Formula & Symmetry & System & Method & Result \\
\hline
PdSe6Br2 & P-1 & T = 300 K & r2SCAN+rVV10 & median v_g of heat-carrying phonons along the κ_max direction 1.5 km/s; median τ of heat-carrying phonons along the κ_max direction 7.1 ps \\
Li2Ag2MgCl6 & C2/m & - & r2SCAN shifted to the HSE06 gap & long-wavelength index of refraction 1.80; clamped-ion dielectric permittivity ε(∞) 3.23; refractive index at 589 nm 1.82; static electronic birefringence 0.032; refractive-index anisotropy at 589 nm 0.036; Abbe number V_d 42 \\
Sn2Sc6S & P-3m1 & - & PBEsol & cell volume per atom 21.2 Å3/atom \\
CaCo0.75Mg0.25Si2O6 & C2/c & configurationally random alloy & r2SCAN+U & cell volume per atom 11.1 Å3/atom \\